DFT results

orthorhombic AuAgZr₂ (Pmma, No. 51) by r²SCAN → energy above the convex hull 0.0 meV/atom, energy of cohesion 4.79 eV atom⁻¹, density of states at the Fermi energy 0.54 per eV per atom, bare Sommerfeld coefficient 5.08 mJ/(mol K²), theoretical density 10.15 g/cm3, formation enthalpy with spin-orbit coupling -0.385 eV atom⁻¹
tetragonal ZnNbTi₆ (P4/mmm, No. 123) by r²SCAN → energy above the convex hull 69 meV/atom, energy of cohesion 4.50 eV atom⁻¹, density of states at the Fermi energy 1.15 per eV per atom, bare Sommerfeld coefficient 21.68 mJ/(mol K²), theoretical density 5.45 g/cm3
monoclinic MoSm₂O₆ by r²SCAN → isochoric molar heat capacity at 50 K 31.5 J/(mol K), isochoric molar heat capacity at 100 K 79.2 J/(mol K), isochoric molar heat capacity at 200 K 141.3 J/(mol K), isochoric molar heat capacity at 298 K 172.8 J/(mol K), isochoric molar heat capacity at 600 K 207.9 J/(mol K), isochoric molar heat capacity at 1000 K 217.8 J/(mol K)
rhombohedral RuY₇Br₁₂ (R-3, No. 148) by r2SCAN+rVV10 → energy above the convex hull 13 meV/atom, energy of cohesion 4.54 eV atom⁻¹, density of states at the Fermi energy 0.24 per eV per atom, bare Sommerfeld coefficient 11.2 mJ/(mol K²), theoretical density 4.59 g/cm3